monoclinic Fe$_{3}$CaSi$_{4}$O$_{12}$ (#5) | r²SCAN+U shifted to the HSE06 gap | static index of refraction (electronic only): 1.75 | high-frequency dielectric constant ε$_{∞}$: 3.06 | n(589 nm): 1.77 | optical anisotropy Δn in the long-wavelength limit: 0.032 | Δn(589 nm): 0.035 | reciprocal dispersive power: 44
VICl (C2/m) | r²SCAN+U+rVV10 shifted to the HSE06 gap | static index of refraction (electronic only): 2.00 | high-frequency dielectric constant ε$_{∞}$: 3.99 | n(589 nm): 2.05 | optical anisotropy Δn in the long-wavelength limit: 0.058 | Δn(589 nm): 0.066 | reciprocal dispersive power: 24
Han blue (BaCuSi$_{4}$O$_{10}$) | r²SCAN shifted to the HSE06 gap | static index of refraction (electronic only): 1.57 | high-frequency dielectric constant ε$_{∞}$: 2.45 | n(589 nm): 1.58 | optical anisotropy Δn in the long-wavelength limit: 0.019 | Δn(589 nm): 0.022 | reciprocal dispersive power: 73; vs experiment: refractive index 1.632 (at 589 nm, middle principal value)
BaCuScSe3 (Cmcm) | r²SCAN shifted to the HSE06 gap | static index of refraction (electronic only): 2.68 | high-frequency dielectric constant ε$_{∞}$: 7.20 | n(589 nm): 3.01 | optical anisotropy Δn in the long-wavelength limit: 0.160 | Δn(589 nm): 0.207 | E$_{onset}$ (direct absorption, α = 1/μm): 2.16 eV